Computed values

LuScFe4C4 (space group F222) by PBEsol+DMFT -> electronic specific heat coefficient 17.19 mJ/(mol K²)
Ti3Cu4 intermetallic (space group No. 139), (001) plane strained biaxially by -2.4% by PBEsol+DMFT -> electronic specific heat coefficient 14.889 mJ/(mol K²)
Pd3In intermetallic (space group No. 221) by PBEsol+DMFT -> electronic specific heat coefficient 4.748 mJ/(mol K²)
Y4Ru2Ag, (0001) film, about 8 Å thick (on the ordered crystal's own axes), with Er for the outermost Y by PBEsol+DMFT -> electronic specific heat coefficient 10.626 mJ/(mol K²)